First-principles data

[r²SCAN-L] Ni2Zn2Ge in P-3m1: unit-cell volume = 68.57 Å³, number of formula units Z = 1